Formula & Space group & Method & High-frequency relative permittivity & ε_ion & Refractive index & Optical anisotropy Δn & sub-gap reflectivity R & Electronic polarizability [Å³ per formula unit] \\
\hline
LiBaH3 & Pm-3m & DFT-r2SCAN & 4.49 & 9.25 & 2.12 & 0.000 & 0.129 & 8.21 \\